Computed values

We ran HSE06 on manganese at the silicon position (MnSi) in O66.67Hf16.67Si16.67 glass (remark: this method missed its lab check; a learned potential made the glass; often inside a band) and found that its standard deviation over sites of the vertical level above valence band (charge 0 to +1) is 0.25 eV.
We ran HSE06 on osmium at the titanium position (OsTi) in O66.67Ti33.33 glass (remark: this method missed its lab check; a learned potential made the glass) and found that its standard deviation over sites of the vertical level above valence band (charge -2 to -1) is 0.15 eV.